formula & space group & case & theory & remark & result \\
\hline
hexagonal LiBaP & P$\bar{6}$m2 & La incorporated on the Ba sublattice, on 1 of 8 sublattice sites & optB88-vdW & doubtful: the moment doesn't fit the electron count, so bands are partly filled on this k-mesh & net spin magnetisation per cell 0.786 μB; largest single-site spin moment (m$_{max}$) 0.112 μB \\
NaCl-type stannous selenide & - & Rh incorporated on the Sn sublattice, on 1 of 27 sublattice sites & HSE06 & doubtful & net spin magnetisation per cell 3 μB; largest single-site spin moment (m$_{max}$) 1.485 μB \\
Li3IrO4 & P-1 & Mg substituting for Li (site 1 of 2), 1 in 18 & MS0 & - & net spin magnetisation per cell 3.051 μB; largest single-site spin moment (m$_{max}$) 1.063 μB \\
ramsdellite titanium(IV) oxide & Pnma & Li incorporated on the Ti sublattice, on 1 of 8 sublattice sites & r2SCAN+rVV10 & - & net spin magnetisation per cell 3 μB; largest single-site spin moment (m$_{max}$) 1.014 μB \\
Cd2SnBr6 & C2/m & neutral Br vacancy (next to 1 Cd and 2 Sn), 36-atom cell & r2SCAN & - & net spin magnetisation per cell 1 μB; largest single-site spin moment (m$_{max}$) 0.177 μB \\
Ba3ScRu2O9 & P-3m1 & K substituting for Ba (site 1 of 2), 1 in 6 & HSE06 & - & net spin magnetisation per cell 0.000 μB; largest single-site spin moment (m$_{max}$) 1.961 μB \\
Cu$_2$SnBr$_6$ & - & neutral antisite Cu on the Sn sublattice in a sheet, 36-atom supercell & HSE06 & - & net spin magnetisation per cell 1 μB; largest single-site spin moment (m$_{max}$) 0.529 μB \\
corundum-type diindium trioxide & R$\bar{3}$c & Au incorporated on the In sublattice, on 1 of 12 sublattice sites & LDA & - & net spin magnetisation per cell 1.96 μB; largest single-site spin moment (m$_{max}$) 0.807 μB \\
Mg2BrI3 & Pm & neutral I vacancy (site 1 of 3), 24-atom cell & r2SCAN+D3(BJ) & - & net spin magnetisation per cell 1 μB; largest single-site spin moment (m$_{max}$) 0.067 μB \\
trigonal K$_2$NaRhH$_6$ & P$\bar{3}$m1 & neutral H vacancy, 30-atom supercell & PBEsol & - & net spin magnetisation per cell 1 μB; largest single-site spin moment (m$_{max}$) 0.155 μB \\
magnetite (Fe3O4) & Fd-3m & Pb substituting for Fe (4-fold site), 16.7% Pb & HSE03 & - & net spin magnetisation per cell 23.99 μB; largest single-site spin moment (m$_{max}$) 4.069 μB \\
orthorhombic NaBa$_2$Ni$_3$O$_6$ & Fmmm & neutral Ba vacancy (8-fold site), 24-atom supercell & r2SCAN & - & net spin magnetisation per cell 4 μB; largest single-site spin moment (m$_{max}$) 0.629 μB \\
trigonal lanthanum(III) fluoride (LaF$_3$) & P$\bar{3}$c1 & O incorporated on the F sublattice (next to 6 F and 3 La), on 1 of 54 sublattice sites & r2SCAN+rVV10 & - & net spin magnetisation per cell 1 μB; largest single-site spin moment (m$_{max}$) 0.908 μB \\
trigonal Mo$_4$SSe$_2$Te$_5$ & P3m1 & neutral Se vacancy (site 2 of 2), 36-atom supercell & r2SCAN+rVV10 & doubtful & net spin magnetisation per cell 0.125 μB; largest single-site spin moment (m$_{max}$) 0.034 μB \\
orthorhombic NbVO$_5$ & Pmn2$_1$ & Hf incorporated on the Nb sublattice, with 25% hafnium & PBEsol & doubtful: the moment doesn't fit the electron count, so bands are partly filled on this k-mesh & net spin magnetisation per cell 0.728 μB; largest single-site spin moment (m$_{max}$) 0.162 μB \\
monoclinic Cs$_2$OsO$_2$F$_4$ & C2/m & neutral O vacancy, 36-atom supercell & PBEsol & - & net spin magnetisation per cell 2.009 μB \\
zirconium disulphide (ZrS$_2$) & - & vanadium incorporated on the Zr sublattice in a sheet, with 25% vanadium & LDA+U & - & net spin magnetisation per cell 1 μB; largest single-site spin moment (m$_{max}$) 1.249 μB \\
monoclinic K$_2$RuO$_2$F$_4$ & C2/m & neutral K vacancy, 36-atom supercell & PBEsol & - & net spin magnetisation per cell 1 μB; largest single-site spin moment (m$_{max}$) 0.153 μB \\
K2NiF4-type dibarium stannate & - & Nb incorporated on the Sn sublattice, on 1 of 5 sublattice sites & PBEsol & doubtful & net spin magnetisation per cell 0.147 μB; largest single-site spin moment (m$_{max}$) 0.040 μB \\
monoclinic Sr$_2$PdTeO$_6$ & C2/m & Na incorporated on the Sr sublattice, on 1 of 6 sublattice sites & r2SCAN-L & - & net spin magnetisation per cell 1 μB; largest single-site spin moment (m$_{max}$) 0.173 μB \\
monoclinic lithium azide (LiN$_3$) & C2/m & Mg incorporated on the Li sublattice, on 1 of 12 sublattice sites & v2-sregTM & doubtful & net spin magnetisation per cell 0.479 μB; largest single-site spin moment (m$_{max}$) 0.027 μB \\
K2Li2ZrTe4 & C222 & Sc substituting for Zr, 1 in 4 & r2SCAN & doubtful & net spin magnetisation per cell 0.249 μB; largest single-site spin moment (m$_{max}$) 0.044 μB \\
monoclinic In$_5$Ga$_3$As$_8$ & Pm & Sn incorporated on the As sublattice (site 4 of 8), on 1 of 16 sublattice sites & HSE06 & doubtful & net spin magnetisation per cell 0.000 μB; largest single-site spin moment (m$_{max}$) 0.000 μB \\
rhombohedral perovskite lanthanum aluminium oxide & - & vanadium incorporated on the La sublattice, on 1 of 8 sublattice sites & PBEsol+SOC & - & net spin magnetisation per cell 1.998 μB; largest single-site spin moment (m$_{max}$) 1.814 μB; magnitude of the largest atomic orbital magnetic moment 0.029 μB \\
orthorhombic magnesium selenide (MgSe) & Pmmn & Ag incorporated on the Mg sublattice (site 2 of 2), on 1 of 24 sublattice sites & TM & - & net spin magnetisation per cell 1.004 μB; largest single-site spin moment (m$_{max}$) 0.196 μB \\
rhombohedral Y$_3$ScO$_6$ & R$\bar{3}$ & Ni incorporated on the Sc sublattice (site 1 of 2), on 1 of 4 sublattice sites & vdW-DF-cx+U & - & net spin magnetisation per cell 3.001 μB; largest single-site spin moment (m$_{max}$) 2.099 μB \\
AlSb & F-43m & Pt substituting for Al, 1 in 27 & r2SCAN+rVV10 & doubtful: the moment doesn't fit the electron count, so bands are partly filled on this k-mesh & net spin magnetisation per cell 1.25 μB; largest single-site spin moment (m$_{max}$) 0.267 μB \\
GeBi4Se7 & P-3m1 & Sn substituting for Bi (site 2 of 2), 1 in 12 & r2SCAN+rVV10 & - & net spin magnetisation per cell 1 μB; largest single-site spin moment (m$_{max}$) 0.188 μB \\
In2CrMnO6 & P1 & S substituting for O (site 4 of 6), 1 in 18 & r2SCAN & - & net spin magnetisation per cell 21 μB; largest single-site spin moment (m$_{max}$) 3.518 μB \\
orthorhombic Ga$_2$Al$_2$BN$_5$ & Imm2 & Si incorporated on the N sublattice (site 1 of 5), with 10% silicon & DD-r2SCANH & doubtful & net spin magnetisation per cell 0.333 μB; largest single-site spin moment (m$_{max}$) 0.176 μB \\
spinel cadmium indium oxide & - & Zn incorporated on the In sublattice, on 1 of 16 sublattice sites & LDA & - & net spin magnetisation per cell 1 μB; largest single-site spin moment (m$_{max}$) 0.110 μB \\
OII-hafnium(IV) oxide & - & Mg incorporated on the Hf sublattice, on 1 of 8 sublattice sites & OFR2 & - & net spin magnetisation per cell 2 μB; largest single-site spin moment (m$_{max}$) 0.472 μB \\